## AlZr3N5 [C2/m]
r2SCAN results
formation energy: -1.73 eV/atom

## MnCoNaRbSe$_{3}$ [P$\bar{1}$]
r2SCAN results
formation energy: -0.95 eV/atom

## Al$_{4}$In$_{4}$SbAs$_{7}$ [R3m]
HSE06 results
formation energy: -0.42 eV/atom

## NpPb$_{2}$Cl$_{8}$ [C2/m]
r2SCAN+rVV10 results
formation energy: -1.76 eV/atom

## InAlCl6 [C2]
r2SCAN+D3(BJ) results
formation energy: -1.62 eV/atom

## Be15Cr2O18 [P-31m]
r2SCAN+U results
formation energy: -2.91 eV/atom

## Pd$_{4}$Fe$_{3}$ [R3]
HSE06 results
remark: doubtful: it includes the strain energy of another functional's geometry
formation energy: -0.31 eV/atom

## Co$_{2}$V$_{4}$Si$_{5}$ [Ibam]
r2SCAN results
formation energy: -0.48 eV/atom